Calculated properties

1. HfZrPd2Au2In2 (P-4m2): r²SCAN states at the Fermi level 0.40 per eV per atom